r2SCAN+rVV10 gives Pm-3m LaAlO3(110)/Fm-3m HfN(100) (remark: this method missed its lab check) a film ε∞,zz (z along the surface normal) of 4.51.